Calculated properties

compound; symmetry; case; theory; remark; result
FNa₅Nd₄O₁₆Si₄; I4̄; S_F; r2SCAN with HSE06 band edges; further charges may be stable; "zero phonon line (electron capture at charge 0) 4.06 eV; relaxation energy (electron capture at charge 0) 1.49 eV; mean phonon energy (electron capture at charge 0) 51 meV; lower bound on the Huang Rhys factor (electron capture at charge 0) 29.4; emission peak if radiative (electron capture at charge 0) 2.57 eV"
Sr2Sc2(B2O5)(BO3)2; P-1; interstitial O; r2SCAN with HSE06 band edges; further charges may be stable; "zero phonon line (electron capture at charge -1) 4.15 eV; relaxation energy (electron capture at charge -1) 1.83 eV; mean phonon energy (electron capture at charge -1) 81 meV; lower bound on the Huang Rhys factor (electron capture at charge -1) 22.4; classical barrier to nonradiative capture (electron capture at charge -1) 0.73 eV; emission peak if radiative (electron capture at charge -1) 2.32 eV"
ferroelectric LiTaO3; R3c; Ta on Li's site; r2SCAN with HSE06 band edges; further charges may be stable; "zero phonon line (hole capture at charge +3) 4.33 eV; relaxation energy (hole capture at charge +3) 1.05 eV; mean phonon energy (hole capture at charge +3) 77 meV; lower bound on the Huang Rhys factor (hole capture at charge +3) 13.7; classical barrier to nonradiative capture (hole capture at charge +3) 2.54 eV; emission peak if radiative (hole capture at charge +3) 3.27 eV"
AlCuSSe; I2₁2₁2₁; N_S; r2SCAN with HSE06 band edges; further charges may be stable; "zero phonon line (electron capture at charge 0) 1.92 eV; relaxation energy (electron capture at charge 0) 0.15 eV; emission peak if radiative (electron capture at charge 0) 1.78 eV; emission width at 300 K (electron capture at charge 0) 0.20 eV"
zinc blende boron monoarsenide; -; V_B; r2SCAN with HSE06 band edges; further charges may be stable; "zero phonon line (electron capture at charge 0) 1.06 eV; relaxation energy (electron capture at charge 0) 0.15 eV; mean phonon energy (electron capture at charge 0) 51 meV; lower bound on the Huang Rhys factor (electron capture at charge 0) 3.0; classical barrier to nonradiative capture (electron capture at charge 0) 1.36 eV; emission peak if radiative (electron capture at charge 0) 0.91 eV"
SrZn2(AsO4)2; P21/c; Sr on Zn's site, site 4e at 0.43 0.07 0.72; r2SCAN with HSE06 band edges; further charges may be stable; "zero phonon line (electron capture at charge +1) 3.92 eV; relaxation energy (electron capture at charge +1) 1.35 eV; mean phonon energy (electron capture at charge +1) 56 meV; lower bound on the Huang Rhys factor (electron capture at charge +1) 24.0; classical barrier to nonradiative capture (electron capture at charge +1) 1.22 eV; emission peak if radiative (electron capture at charge +1) 2.57 eV"
Ba₃S₂Se₅Th; Imm2; N_S; r2SCAN+rVV10 with HSE06 band edges; -; "zero phonon line (electron capture at charge 0) 1.38 eV; relaxation energy (electron capture at charge 0) 0.79 eV; mean phonon energy (electron capture at charge 0) 31 meV; lower bound on the Huang Rhys factor (electron capture at charge 0) 25.9; classical barrier to nonradiative capture (electron capture at charge 0) 0.11 eV; emission peak if radiative (electron capture at charge 0) 0.59 eV"
PZT 25/75 (Pb₄ZrTi₃O₁₂); I4mm; Pb_Zr; r2SCAN with HSE06 band edges; -; "zero phonon line (hole capture at charge -2) 1.68 eV; relaxation energy (hole capture at charge -2) 0.80 eV; mean phonon energy (hole capture at charge -2) 70 meV; lower bound on the Huang Rhys factor (hole capture at charge -2) 11.3; classical barrier to nonradiative capture (hole capture at charge -2) 0.24 eV; emission peak if radiative (hole capture at charge -2) 0.88 eV"
Bi2Mo3O12; P21/c; Mn on Mo's site, site 4e at 0.26 0.13 0.8; r2SCAN with HSE06 band edges; -; "zero phonon line (electron capture at charge 0) 2.12 eV; relaxation energy (electron capture at charge 0) 0.89 eV; mean phonon energy (electron capture at charge 0) 70 meV; emission peak if radiative (electron capture at charge 0) 1.23 eV; emission width at 300 K (electron capture at charge 0) 0.63 eV"
brannerite-type zinc metavanadate; -; v_V; r2SCAN with HSE06 band edges; further charges may be stable; "zero phonon line (hole capture at charge -5) 2.27 eV; relaxation energy (hole capture at charge -5) 0.43 eV; mean phonon energy (hole capture at charge -5) 52 meV; lower bound on the Huang Rhys factor (hole capture at charge -5) 8.2; classical barrier to nonradiative capture (hole capture at charge -5) 1.98 eV; emission peak if radiative (hole capture at charge -5) 1.84 eV"
scheelite lutetium orthoniobate; -; V_O; r2SCAN with HSE06 band edges; further charges may be stable; "zero phonon line (hole capture at charge +1) 3.31 eV; relaxation energy (hole capture at charge +1) 1.16 eV; mean phonon energy (hole capture at charge +1) 49 meV; lower bound on the Huang Rhys factor (hole capture at charge +1) 23.5; classical barrier to nonradiative capture (hole capture at charge +1) 1.00 eV; emission peak if radiative (hole capture at charge +1) 2.16 eV"
C₈H₇KO₂S; P2₁/c; V_O, at (0.1, 0.06, 0.66) on a 4e lattice site; r2SCAN+rVV10 with HSE06 band edges; -; "zero phonon line (electron capture at charge +1) 2.62 eV; relaxation energy (electron capture at charge +1) 0.96 eV; emission peak if radiative (electron capture at charge +1) 1.66 eV; emission width at 300 K (electron capture at charge +1) 0.60 eV"